Simulation summary

scheelite-type CaMoO₄ (space group I4₁/a), Cl on the O site (Cl_O), under the most favorable growth conditions for the defect by r2SCAN with HSE06 band edges (remark: further charges may be stable) -> formation energy with Fermi level at valence band top (charge +1) -1.20 eV, formation energy with Fermi level at valence band top (charge 0) 2.03 eV
TlKIn₂O₂ (space group Cm) by r²SCAN -> lattice constant a 12.63 Å, lattice constant b 3.446 Å, lattice constant c 6.464 Å, density 6.184 g/cm³, mean distance to the nearest neighbour 2.414 Å, β of the conventional cell 105.3 °
C₇H₇CaNO₆ (space group C2/c) by r2SCAN+rVV10 -> shear modulus 11.3 GPa, Young's modulus 29.5 GPa, Poisson ratio 0.30, density 1.80 g/cm³, hydrostatic bulk modulus 15.8 GPa, universal anisotropy index 7.1
LiTl₂RhBr₆ (space group P-3m1) by r2SCAN+rVV10 -> energy of formation -0.95 eV per atom
TaZnAl₂ (space group I4/mmm) by HSE -> elastic constant C13 61.67 GPa, elastic constant C33 290.5 GPa, elastic constant C44 107.3 GPa, Poisson's ratio (Hill average) 0.217, longitudinal speed of sound in a polycrystal 5.816 km/s, transverse speed of sound in a polycrystal 3.498 km/s
Ta2Nb4CN5 (space group Pmm2), W substituting for Ta (next to 6 N), 1 in 8 by TM -> density of states within about 0.4 eV of the Fermi level 0.266 states/eV per atom
BaMnAs (space group P4/nmm) by GGA-PBEsol -> density of states within about 0.2 eV of the Fermi level 0.644 states/eV per atom, spin polarisation near the Fermi level -30.13 %, shear modulus (Hill average) 15.97 GPa, Young's modulus (Hill average) 40.89 GPa, elastic constant C11 84.61 GPa, elastic constant C12 32.42 GPa
KSrIrTaO6 (space group F-43m) by r²SCAN -> largest atomic moment 0.44 μB, magnetisation 0.09 T, size of the spin polarisation at Fermi level 87 %, lead of parallel spins over the best other order 15.3 meV per magnetic atom
calcite-type AlBO₃(10-14) surface, top layer O, then AlBO, from the bulk band edges by r²SCAN -> surface electron affinity 1.49 eV
tetradymite (Bi₂Te₂S), for T = 300 K by r2SCAN+rVV10 -> median free path (heat carriers) 32 nm, median speed (heat carriers) 1.3 km/s, median lifetime (heat carriers) 24 ps
ZnTa₂O₆ (space group Imm2) by r2SCAN+rVV10 -> net moment 0.00 μB per atom
Ba2CuO2F (space group R-3m) by HSE -> electronic permittivity 3.19, refractive index 1.79, birefringence 0.111, reflectance below the gap 0.080, electronic polarisability 13.0 Å³ per formula unit